Simulation summary

| compound | symmetry | system | method | remark | work function [eV] |
|---|---|---|---|---|---|
| Y₆CSe₅ | C2/m | (010)-oriented surface, slab thickness = 11.9 Å | HSE06 | - | 2.70 |
| YScAl₂ | P4/mmm | (100)-oriented surface, outermost layer YSc, subsurface 2 Al | r2SCAN | - | 3.38 |
| AuCu | Pm3̄m | (110)-oriented surface, slab thickness = 8.6 Å | HSE06 | - | 4.96 |
| ordered ScPt₂Ga₀.₅Al₀.₅ | P3̄m1 | (101̄1)-oriented surface, outermost layer Al, subsurface Sc | r2SCAN | - | 3.60 |
| MnIrGa | P6₃/mmc | (101̄2)-oriented surface | r2SCAN | - | 4.63 |
| NbW₅Mo₄ | P4/mmm | (110)-oriented surface, slab thickness = 8.9 Å | HISS | - | 4.90 |
| WRhNi6 | I4/mmm | (100) surface, 3.6 Å film | HSE06 | doubtful | 4.74 |
| gallium(III) antimonide (GaSb) | - | film with its surfaces parallel to the (100) planes, ~14 Å thick, outermost Sb replaced by Bi | LDA | - | 4.42 |
| Zr₅Sb₃ | Pnma | (001)-oriented surface, outermost layer Sb, subsurface Zr | r2SCAN | - | 3.85 |
| WCrB | Immm | (100)-oriented surface, slab thickness = 4.6 Å | HISS | - | 4.28 |
| ScAgGe | P6̄2m | (101̄0)-oriented surface, slab thickness = 19.7 Å | r2SCAN | - | 3.77 |
| MgNi₂P₂ | I4/mmm | (100)-oriented surface, slab thickness = 9.6 Å | HSE06 | - | 4.54 |
| YCu₂Si₂ | I4/mmm | (103)-oriented surface | r2SCAN | - | 4.18 |
| HfMnP | Pnma | (013)-oriented surface | r2SCAN | - | 3.85 |
| YMn2B2 | I4/mmm | (103) surface | r2SCAN | - | 3.28 |
| La₆SiSe₂S₃ | C2/m | (001)-oriented surface, outermost layer Se, subsurface La | r²SCAN+rVV10 | - | 3.22 |
| CrMnIr₂ | P4/mmm | (100)-oriented surface, outermost layer CrIr, subsurface MnIr | r2SCAN | - | 4.76 |
| FeRh₂S₄ | Fd3̄m | (111)-oriented surface, outermost layer Rh, subsurface Fe | r2SCAN | - | 3.85 |
| α2-trititanium aluminide | - | (0001)-oriented surface | r2SCAN | - | 4.32 |
| distrontium rhodate (Sr₂RhO₄) | I4/mmm | (101)-oriented surface, outermost layer half a layer of O, subsurface Sr | r2SCAN | - | 3.16 |
| Na₄AuTl | Fmmm | (010)-oriented surface, outermost layer 3 Na, subsurface 2 Au | r2SCAN | - | 2.52 |
| ScGa₂Ge | P4/mmm | (112)-oriented surface | r2SCAN | - | 4.05 |
| DySc₂Ta₃N₆ | P6₃/mcm | (112̄0)-oriented surface | r2SCAN | - | 3.25 |
| ZrCu₄Zn | F4̄3m | (110)-oriented surface | r2SCAN | - | 4.48 |
| NiAuIn₄ | P4/mmm | (101)-oriented surface, slab thickness = 7.3 Å | AM05 | - | 3.91 |
| MnCo₂Ga₄ | R3̄m | (011̄5)-oriented surface | r2SCAN | - | 4.56 |
| tau-boride Co₂₀Al₃B₆ | - | (111)-oriented surface, outermost layer Co₆Al, subsurface Co | r2SCAN | - | 4.82 |
| HoHg₃ | P6₃/mmc | (0001)-oriented surface, outermost layer HoHg₃, subsurface HoHg₃ | r2SCAN | - | 3.90 |
| TaRuPd₂ | P4/mmm | (001)-oriented surface, outermost layer TaRu, subsurface 2 Pd | r2SCAN | - | 5.04 |
| dimolybdenum trioxide (Mo₂O₃) | - | film with its surfaces parallel to the (101̄1) planes, ~10 Å thick | BEEF-vdW | - | 4.18 |
| Sc₅Ta₂B₁₂ | C2/m | (001)-oriented surface | r2SCAN | - | 4.14 |
| epsilon-AuSn₂ | - | (100)-oriented surface, outermost layer Sn, subsurface Sn and Au | r2SCAN | - | 4.39 |